Calculated properties

SrCu2O3 (Cmmm) was studied in DFT (LDA), where its density of states within about 0.4 eV of the Fermi level equals 0.295 states/eV per atom.